{"formula": "Tl4HgU3O12", "sg": "Im-3m", "xc": "r2SCAN meta-GGA", "volume of the conventional unit cell [Å³]": 653.2, "number of formula units Z": 2}
{"formula": "RuCu2Co3", "sg": "P3m1", "xc": "MACE-MPA-0 (machine-learned potential)", "cell volume (Z = 1) [Å³]": 71.17, "volume per atom [Å³]": 11.86}
{"formula": "SrMg2Bi2", "sg": "I4/mmm", "xc": "DFT (PBEsol)", "volume of the unit cell [Å³]": 302.2, "number of atoms in the cell": 10}
{"formula": "Sr2Zn5Al", "sg": "Cmcm", "xc": "r2SCAN meta-GGA", "volume of the unit cell (32 atoms) [Å³]": 701.1}
{"formula": "CsCl-type LaCd", "xc": "SCAN", "volume of the conventional unit cell [Å³]": 59.82, "number of atoms in the cell": 2}
{"formula": "In2AlSb3", "sg": "C2221", "xc": "PET-OMat-S (machine-learned potential)", "unit cell volume (24 atoms) [Å³]": 821.7, "volume per atom [Å³]": 34.24}
{"formula": "BF2", "sg": "P21/c", "xc": "HSE06+D3", "unit-cell volume [Å³]": 164.1, "number of formula units Z": 4, "volume per atom [Å³]": 13.68}
{"formula": "LuScB2O6", "sg": "R-3", "xc": "DFT (PBEsol)", "unit cell volume (hexagonal axes, 30 atoms) [Å³]": 316.3, "volume per atom [Å³]": 10.54}
{"formula": "Zr2N2Se", "sg": "P-3m1", "xc": "PET-OMat-S (machine-learned potential)", "unit cell volume [Å³]": 77.43, "number of atoms in the cell": 5, "volume per atom [Å³]": 15.49}
{"formula": "Mg26MnO27", "sg": "Fm-3m", "xc": "r2SCAN meta-GGA", "unit cell volume [Å³]": 2009, "number of formula units Z": 4}
{"formula": "CuO", "sg": "R-3c", "xc": "r²SCAN+U", "volume of the unit cell (hexagonal axes) [Å³]": 463.0, "number of formula units Z": 18}
{"formula": "SrCuNiP2", "sg": "I-4m2", "xc": "SevenNet-l3i5 (machine-learned potential)", "unit cell volume [Å³]": 161.6, "number of formula units Z": 2}
{"formula": "K2BiRuO6", "sg": "Fm-3m", "xc": "SevenNet-0 (machine-learned potential)", "volume of the unit cell [Å³]": 591.4, "number of formula units Z": 4}
{"formula": "In2GaN3", "sg": "P3m1", "xc": "DFT-LDA", "cell volume V [Å³]": 165.1, "number of atoms in the cell": 12}
{"formula": "Pb5SnS4Se2", "sg": "P-3m1", "xc": "LC-ωPBE", "unit cell volume [Å³]": 320.9, "number of atoms in the cell": 12}
{"formula": "antifluorite Li2Te", "sg": "Fm-3m", "xc": "rVV10", "cell volume (Z = 4) [Å³]": 279.2}